Compound & Symmetry & Method & Result \\
\hline
RuMoB & P$\bar{6}$2m & r²SCAN & unit-cell volume (9 atoms) 104.9 Å³; volume per atom 11.65 Å³ \\
K2Fe4O7 & P-31m & r²SCAN & unit-cell volume 159.0 Å³; number of atoms in the cell 13 \\
Pd$_5$Co$_6$ & P$\bar{1}$ & r²SCAN & unit-cell volume 143.7 Å³; number of formula units Z 1; volume per atom 13.06 Å³ \\
Sr$_2$Ge$_3$Al & P$\bar{6}$m2 & GGA-PBEsol & unit-cell volume 148.2 Å³; number of formula units Z 1 \\